Simulation summary

We ran r²SCAN on ordered Al₁.₅Ga₀.₅SbBi (#42) and found that its calculated density is 5.490 g/cm3, its average distance from each atom to its closest neighbor is 2.697 Å, its cell parameter a is 8.852 Å, its lattice parameter b is 8.853 Å, its unit-cell parameter c is 12.54 Å and its average distance between Ga and its 4 nearest neighbours is 2.706 Å. We ran r2SCAN+rVV10 on non-crystalline Zr₃₈O₃₄.₁N₂₇.₉ (remark: a learned potential made the glass) and found that its mass density (ρ) is 5.64 g/cm3. We ran PBEsol on Ag3 Pd4 Ta2 (#12) and found that its calculated density is 13.19 g/cm3, its average distance from each atom to its closest neighbor is 2.738 Å, its cell parameter a is 8.706 Å, its lattice parameter b is 3.915 Å, its unit-cell parameter c is 8.533 Å and its angle β between the conventional lattice vectors a and c is 105.9 deg. Experimentally, SnTaS2 (P63/mmc) has a density of 7.31 g/cm³ (density from cell, neutron powder diffraction). We ran PBEsol on SnTaS2 (P63/mmc) and found that its calculated density is 7.40 g/cm3, its energy above the convex hull of competing phases is -19 meV atom⁻¹ and its DOS at E_F is 0.23 per eV per atom. When Ca1 O8 Sn1 W2 (#5) is calculated with r2SCAN+U, the calculated density is 6.60 g/cm3 and the energy above the convex hull of competing phases is 52 meV atom⁻¹. When Mo (Im-3m) is measured, the density is 10220 kg/m³ (>99% pure) and the cohesive energy is 6.88 eV per atom (sublimation enthalpy). We ran r²SCAN on molybdenum (#229) and found that its calculated density is 10.18 g/cm3, its energy above the convex hull of competing phases is -2 meV atom⁻¹, its energy of cohesion is 5.62 eV per atom and its DOS at E_F is 0.55 per eV per atom. We ran r²SCAN on Sb1 Sc6 Se4 (#63) and found that its calculated density is 4.98 g/cm3, its energy above the convex hull of competing phases is 43 meV atom⁻¹, its energy of cohesion is 4.88 eV per atom and its DOS at E_F is 0.61 per eV per atom. We ran r²SCAN on C1 Mn3 Ti3 (#227) and found that its calculated density is 5.63 g/cm3, its energy of cohesion is 4.84 eV per atom and its DOS at E_F is 0.63 per eV per atom. When Ca4Pd5PtP6 (Immm) is calculated with r²SCAN, the calculated density is 6.28 g/cm3, the energy above the convex hull of competing phases is 21 meV atom⁻¹, the energy of cohesion is 4.46 eV per atom and the DOS at E_F is 0.32 per eV per atom. When Ru16 Si15 Ta1 (#47) is calculated with r²SCAN, the calculated density is 9.13 g/cm3, the energy above the convex hull of competing phases is 25 meV atom⁻¹, the energy of cohesion is 6.21 eV per atom and the DOS at E_F is 0.12 per eV per atom. When Ir3 Mg2 Ta1 (#65) is calculated with r²SCAN, the calculated density is 14.65 g/cm3, the energy above the convex hull of competing phases is -12 meV atom⁻¹, the energy of cohesion is 6.11 eV per atom and the DOS at E_F is 0.17 per eV per atom. We ran r2SCAN+rVV10 on As5 Ru1 Si2 Sn1 (#29) and found that its calculated density is 5.87 g/cm3, its energy above the convex hull of competing phases is 78 meV atom⁻¹, its energy of cohesion is 4.06 eV per atom and its DOS at E_F is 0.11 per eV per atom.